First-principles data

BiNiTe (bismuth nickel telluride) [P3m1] was studied in r2SCAN+rVV10, where its plasma frequency equals 5.44 eV, its root-mean-square Fermi velocity equals 8.41 ×10⁵ m/s, its bulk resistivity × electron mean free path equals 14.4 ×10⁻¹⁶ Ω m², its min. plasma freq. equals 4.06 eV, its largest principal value of ωp equals 6.01 eV and its ρλ along the most favorable axis equals 11.8 ×10⁻¹⁶ Ω m². Within DFT (r2SCAN), MgAu₂Al₃ intermetallic [Pmc2₁] is found to have a plasma frequency of 5.67 eV, a root-mean-square Fermi velocity of 9.43 ×10⁵ m/s, a bulk resistivity × electron mean free path of 15.6 ×10⁻¹⁶ Ω m², a min. plasma freq. of 2.99 eV, a largest principal value of ωp of 6.97 eV and a ρλ along the most favorable axis of 10.5 ×10⁻¹⁶ Ω m². Within DFT (r2SCAN), Zr4NiRu [I422] is found to have a plasma frequency of 2.91 eV, a root-mean-square Fermi velocity of 2.14 ×10⁵ m/s, a bulk resistivity × electron mean free path of 14.1 ×10⁻¹⁶ Ω m², a min. plasma freq. of 2.86 eV, a largest principal value of ωp of 3.00 eV and a ρλ along the most favorable axis of 13.9 ×10⁻¹⁶ Ω m². Mg6GaSi [Amm2] was studied in DFT (r2SCAN), where its plasma frequency equals 5.41 eV, its root-mean-square Fermi velocity equals 7.69 ×10⁵ m/s, its bulk resistivity × electron mean free path equals 14.1 ×10⁻¹⁶ Ω m², its min. plasma freq. equals 4.84 eV, its largest principal value of ωp equals 6.29 eV and its ρλ along the most favorable axis equals 11.6 ×10⁻¹⁶ Ω m². Within r2SCAN+rVV10, As1 La2 S1 [P4/mmm] is found to have a plasma frequency of 4.10 eV, a root-mean-square Fermi velocity of 6.90 ×10⁵ m/s, a bulk resistivity × electron mean free path of 20.6 ×10⁻¹⁶ Ω m², a min. plasma freq. of 4.03 eV, a largest principal value of ωp of 4.24 eV and a ρλ along the most favorable axis of 20.0 ×10⁻¹⁶ Ω m². EuIrAl4Si2 [P4/mmm] was studied in DFT (r2SCAN), where its plasma frequency equals 3.12 eV, its root-mean-square Fermi velocity equals 4.72 ×10⁵ m/s, its bulk resistivity × electron mean free path equals 26.3 ×10⁻¹⁶ Ω m², its min. plasma freq. equals 2.61 eV, its largest principal value of ωp equals 3.34 eV and its ρλ along the most favorable axis equals 23.2 ×10⁻¹⁶ Ω m². Within DFT (r2SCAN), Y₃HfCo₈ intermetallic [R3m] is found to have a plasma frequency of 2.72 eV, a root-mean-square Fermi velocity of 2.40 ×10⁵ m/s, a bulk resistivity × electron mean free path of 18.8 ×10⁻¹⁶ Ω m², a min. plasma freq. of 2.59 eV, a largest principal value of ωp of 2.78 eV and a ρλ along the most favorable axis of 17.9 ×10⁻¹⁶ Ω m². Within DFT (r2SCAN), B1 zirconium monocarbide is found to have a plasma frequency of 3.26 eV, a root-mean-square Fermi velocity of 6.44 ×10⁵ m/s and a bulk resistivity × electron mean free path of 32.2 ×10⁻¹⁶ Ω m². Within DFT (r2SCAN), SrCu₂Sb₂ (strontium copper antimonide) [P4/nmm] is found to have a plasma frequency of 4.71 eV, a root-mean-square Fermi velocity of 8.03 ×10⁵ m/s, a bulk resistivity × electron mean free path of 19.4 ×10⁻¹⁶ Ω m², a min. plasma freq. of 2.41 eV, a largest principal value of ωp of 5.51 eV and a ρλ along the most favorable axis of 14.7 ×10⁻¹⁶ Ω m². Within DFT (r2SCAN), Sc8Zr4In [C2/m] is found to have a plasma frequency of 2.25 eV, a root-mean-square Fermi velocity of 2.04 ×10⁵ m/s, a bulk resistivity × electron mean free path of 21.2 ×10⁻¹⁶ Ω m², a min. plasma freq. of 1.57 eV, a largest principal value of ωp of 3.00 eV and a ρλ along the most favorable axis of 12.5 ×10⁻¹⁶ Ω m². Pd₈Bi₂Se (palladium bismuth selenide) [Immm] was studied in DFT (r2SCAN), where its plasma frequency equals 3.60 eV, its root-mean-square Fermi velocity equals 4.09 ×10⁵ m/s, its bulk resistivity × electron mean free path equals 16.9 ×10⁻¹⁶ Ω m², its min. plasma freq. equals 2.53 eV, its largest principal value of ωp equals 4.20 eV and its ρλ along the most favorable axis equals 13.4 ×10⁻¹⁶ Ω m². As3 S4 Sc8 Se1 [R3̄m] was studied in DFT (r2SCAN), where its plasma frequency equals 4.16 eV, its root-mean-square Fermi velocity equals 5.27 ×10⁵ m/s, its bulk resistivity × electron mean free path equals 16.1 ×10⁻¹⁶ Ω m², its min. plasma freq. equals 4.13 eV, its largest principal value of ωp equals 4.22 eV and its ρλ along the most favorable axis equals 15.8 ×10⁻¹⁶ Ω m². Within DFT (r2SCAN), LaRh₂P (lanthanum rhodium phosphide) [Cmcm] is found to have a plasma frequency of 3.26 eV, a root-mean-square Fermi velocity of 4.00 ×10⁵ m/s, a bulk resistivity × electron mean free path of 19.7 ×10⁻¹⁶ Ω m², a min. plasma freq. of 2.75 eV, a largest principal value of ωp of 3.83 eV and a ρλ along the most favorable axis of 14.7 ×10⁻¹⁶ Ω m². AgIn₅Ga intermetallic [C2/c] was studied in DFT (r2SCAN), where its plasma frequency equals 6.07 eV, its root-mean-square Fermi velocity equals 9.41 ×10⁵ m/s, its bulk resistivity × electron mean free path equals 13.3 ×10⁻¹⁶ Ω m², its min. plasma freq. equals 5.85 eV, its largest principal value of ωp equals 6.42 eV and its ρλ along the most favorable axis equals 12.2 ×10⁻¹⁶ Ω m². Within DFT (r2SCAN), Hf₄Rh₇Ge₆ (hafnium rhodium germanide) [Im3̄m] is found to have a plasma frequency of 2.14 eV, a root-mean-square Fermi velocity of 3.02 ×10⁵ m/s and a bulk resistivity × electron mean free path of 34.6 ×10⁻¹⁶ Ω m². Within DFT (r2SCAN), Hf3GeC [Cmcm] is found to have a plasma frequency of 4.05 eV, a root-mean-square Fermi velocity of 4.86 ×10⁵ m/s, a bulk resistivity × electron mean free path of 15.2 ×10⁻¹⁶ Ω m², a min. plasma freq. of 3.22 eV, a largest principal value of ωp of 5.31 eV and a ρλ along the most favorable axis of 8.96 ×10⁻¹⁶ Ω m². Within DFT (r2SCAN), Ca1 O1 Sb2 Ti2 [P4/mmm] is found to have a plasma frequency of 0.87 eV, a root-mean-square Fermi velocity of 2.06 ×10⁵ m/s, a bulk resistivity × electron mean free path of 140 ×10⁻¹⁶ Ω m², a min. plasma freq. of 0.83 eV, a largest principal value of ωp of 0.93 eV and a ρλ along the most favorable axis of 119 ×10⁻¹⁶ Ω m². Within DFT (r2SCAN), Ag₄AuGa₄ intermetallic [I4/mmm] is found to have a plasma frequency of 6.34 eV, a root-mean-square Fermi velocity of 9.40 ×10⁵ m/s, a bulk resistivity × electron mean free path of 12.1 ×10⁻¹⁶ Ω m², a min. plasma freq. of 5.91 eV, a largest principal value of ωp of 7.12 eV and a ρλ along the most favorable axis of 10.1 ×10⁻¹⁶ Ω m². Nb₂Co₂Au intermetallic [P4/mbm] was studied in DFT (r2SCAN), where its plasma frequency equals 2.76 eV, its root-mean-square Fermi velocity equals 2.66 ×10⁵ m/s, its bulk resistivity × electron mean free path equals 18.8 ×10⁻¹⁶ Ω m², its min. plasma freq. equals 2.43 eV, its largest principal value of ωp equals 3.32 eV and its ρλ along the most favorable axis equals 14.8 ×10⁻¹⁶ Ω m². Within DFT (r2SCAN), YMg₉Cu₃ intermetallic [C2/m] is found to have a plasma frequency of 4.60 eV, a root-mean-square Fermi velocity of 5.41 ×10⁵ m/s, a bulk resistivity × electron mean free path of 14.0 ×10⁻¹⁶ Ω m², a min. plasma freq. of 4.43 eV, a largest principal value of ωp of 4.73 eV and a ρλ along the most favorable axis of 13.3 ×10⁻¹⁶ Ω m². Within DFT (r2SCAN), La₂Co₉Al intermetallic [Cmmm] is found to have a plasma frequency of 3.32 eV, a root-mean-square Fermi velocity of 2.85 ×10⁵ m/s, a bulk resistivity × electron mean free path of 15.9 ×10⁻¹⁶ Ω m², a min. plasma freq. of 3.26 eV, a largest principal value of ωp of 3.45 eV and a ρλ along the most favorable axis of 14.4 ×10⁻¹⁶ Ω m². NiCuIn₄ intermetallic [I4/mcm] was studied in DFT (r2SCAN), where its plasma frequency equals 6.34 eV, its root-mean-square Fermi velocity equals 9.26 ×10⁵ m/s, its bulk resistivity × electron mean free path equals 11.7 ×10⁻¹⁶ Ω m², its min. plasma freq. equals 6.23 eV, its largest principal value of ωp equals 6.56 eV and its ρλ along the most favorable axis equals 11.1 ×10⁻¹⁶ Ω m². Ni₂TiAl intermetallic [Fm3̄m] was studied in DFT (r2SCAN), where its plasma frequency equals 4.42 eV, its root-mean-square Fermi velocity equals 3.37 ×10⁵ m/s and its bulk resistivity × electron mean free path equals 8.78 ×10⁻¹⁶ Ω m². FeNi3Zn [C2/m] was studied in DFT (r2SCAN), where its plasma frequency equals 5.33 eV, its root-mean-square Fermi velocity equals 4.59 ×10⁵ m/s, its bulk resistivity × electron mean free path equals 10.6 ×10⁻¹⁶ Ω m², its min. plasma freq. equals 5.04 eV, its largest principal value of ωp equals 5.57 eV and its ρλ along the most favorable axis equals 9.07 ×10⁻¹⁶ Ω m². Within DFT (r2SCAN), C1 Cr1 Si2 Tc1 Y2 [Cm] is found to have a plasma frequency of 2.07 eV, a root-mean-square Fermi velocity of 2.27 ×10⁵ m/s, a bulk resistivity × electron mean free path of 28.5 ×10⁻¹⁶ Ω m², a min. plasma freq. of 1.25 eV, a largest principal value of ωp of 3.09 eV and a ρλ along the most favorable axis of 13.5 ×10⁻¹⁶ Ω m². CdBi₂ intermetallic [I4/mmm] was studied in r2SCAN+rVV10, where its plasma frequency equals 6.95 eV, its root-mean-square Fermi velocity equals 11.1 ×10⁵ m/s, its bulk resistivity × electron mean free path equals 11.9 ×10⁻¹⁶ Ω m², its min. plasma freq. equals 6.11 eV, its largest principal value of ωp equals 7.34 eV and its ρλ along the most favorable axis equals 10.8 ×10⁻¹⁶ Ω m². Ru₂AuZn₉ intermetallic [P4/mmm] was studied in DFT (r2SCAN), where its plasma frequency equals 4.57 eV, its root-mean-square Fermi velocity equals 5.76 ×10⁵ m/s, its bulk resistivity × electron mean free path equals 14.7 ×10⁻¹⁶ Ω m², its min. plasma freq. equals 3.68 eV, its largest principal value of ωp equals 4.96 eV and its ρλ along the most favorable axis equals 12.7 ×10⁻¹⁶ Ω m². Sr₂Pd₃Sn₂ intermetallic [C2/m] was studied in DFT (r2SCAN), where its plasma frequency equals 3.14 eV, its root-mean-square Fermi velocity equals 5.61 ×10⁵ m/s, its bulk resistivity × electron mean free path equals 31.3 ×10⁻¹⁶ Ω m², its min. plasma freq. equals 0.97 eV, its largest principal value of ωp equals 4.75 eV and its ρλ along the most favorable axis equals 14.3 ×10⁻¹⁶ Ω m². CaTa₂Rh₃ intermetallic [P4/mmm] was studied in DFT (r2SCAN), where its plasma frequency equals 3.60 eV, its root-mean-square Fermi velocity equals 3.24 ×10⁵ m/s, its bulk resistivity × electron mean free path equals 13.4 ×10⁻¹⁶ Ω m², its min. plasma freq. equals 1.66 eV, its largest principal value of ωp equals 4.25 eV and its ρλ along the most favorable axis equals 9.75 ×10⁻¹⁶ Ω m². CuNi₂Te₄ (copper nickel telluride) [Fd3̄m] was studied in DFT (r2SCAN), where its plasma frequency equals 3.50 eV, its root-mean-square Fermi velocity equals 4.67 ×10⁵ m/s and its bulk resistivity × electron mean free path equals 19.7 ×10⁻¹⁶ Ω m². HfWAl₆ intermetallic [P4/mmm] was studied in DFT (r2SCAN), where its plasma frequency equals 2.88 eV, its root-mean-square Fermi velocity equals 3.84 ×10⁵ m/s, its bulk resistivity × electron mean free path equals 25.0 ×10⁻¹⁶ Ω m², its min. plasma freq. equals 2.48 eV, its largest principal value of ωp equals 3.07 eV and its ρλ along the most favorable axis equals 22.1 ×10⁻¹⁶ Ω m². cattierite (cobalt disulfide) was studied in DFT (r2SCAN), where its plasma frequency equals 2.52 eV, its root-mean-square Fermi velocity equals 3.19 ×10⁵ m/s, its bulk resistivity × electron mean free path equals 30.4 ×10⁻¹⁶ Ω m² and its transport spin polarization equals 100 %.